MACE-MPA-0 (machine-learned potential) run on intermetallic Mo₂Ag₂Cu (space group I4mm) finished: volume of the unit cell = 156.6 Å³, number of formula units Z = 2, volume per atom = 15.66 Å³
r²SCAN run on intermetallic ScTiPt (space group Pnma) finished: volume of the unit cell (12 atoms) = 222.7 Å³, volume per atom = 18.56 Å³
GGA-PBEsol run on Ti4Pt4Pb3Si (space group Amm2) finished: volume of the unit cell (24 atoms) = 466.4 Å³, volume per atom = 19.43 Å³
r2SCAN+rVV10 run on AlIn₃Se₅S (space group Pm) finished: volume of the unit cell = 257.6 Å³, number of formula units Z = 1
GGA-PBEsol run on GaIn₄Sb₃As₂ (space group Cm) finished: volume of the unit cell = 614.8 Å³, number of atoms in the cell = 20
GGA-PBEsol run on ZnGeAs2 (space group R3m) finished: volume of the unit cell (hexagonal axes) = 271.0 Å³, number of atoms in the cell = 12
r²SCAN run on Cu₂YBS₄ (space group I4̄2m) finished: volume of the unit cell = 262.4 Å³, number of formula units Z = 2
SevenNet-0 (machine-learned potential) run on sodium actinium osmium selenide NaAc₂OsSe₆ (space group Fm3̄m) finished: volume of the unit cell = 1046 Å³, number of formula units Z = 4
r2SCAN+U+rVV10 run on MgV6O5F19 (space group P1) finished: volume of the unit cell (Z = 1) = 370.8 Å³
LAK run on V₂CP MAX phase finished: volume of the unit cell (8 atoms) = 89.95 Å³
r2SCAN+SOC run on Ba2RuHgN (space group P4/mmm) finished: volume of the unit cell (5 atoms) = 128.8 Å³, volume per atom = 25.76 Å³
r²SCAN run on intermetallic SrInSn₂ (space group P4/mmm) finished: volume of the unit cell = 118.2 Å³, number of formula units Z = 1
WC run on Pt (space group R-3m) finished: volume of the unit cell (hexagonal axes, 9 atoms) = 136.9 Å³
revPBE+D3 run on C15 Cr₂Nb finished: volume of the unit cell (Z = 8) = 320.9 Å³, volume per atom = 13.37 Å³
r2SCAN+SOC run on intermetallic MgZnInSn (space group P3m1) finished: volume of the unit cell = 96.18 Å³, number of formula units Z = 1
GGA-PBEsol run on zirconium indium gallium nitride Zr₆InGa₂N₃ (space group C2/m) finished: volume of the unit cell = 388.7 Å³, number of atoms in the cell = 24
TPSS run on magnesium bismuth oxide Mg₄Bi₂O (space group I4/mmm) finished: volume of the unit cell = 290.7 Å³, number of atoms in the cell = 14
GGA-PBEsol run on manganese metatitanate (space group Imma) (remark: not the ground state) finished: volume of the unit cell = 207.7 Å³, number of formula units Z = 4, volume per atom = 10.38 Å³
r²SCAN run on intermetallic Ba₂AgGa (space group R3m) finished: volume of the unit cell (hexagonal axes) = 505.5 Å³, number of formula units Z = 3
HISS run on UNi2In (space group Fm-3m) finished: volume of the unit cell (16 atoms) = 275.8 Å³
WC run on burnt lime finished: volume of the unit cell (8 atoms) = 108.7 Å³
HSE06 run on CuAlS2 (space group Pna21) finished: volume of the unit cell = 299.7 Å³, number of formula units Z = 4
r²SCAN run on titanium platinum carbide Ti₄Pt₂C₃ (space group P4/mmm) finished: volume of the unit cell = 109.1 Å³, number of formula units Z = 1
r2SCAN+rVV10 run on Hf2Pt3 (space group Cmcm) finished: volume of the unit cell = 347.8 Å³, number of atoms in the cell = 20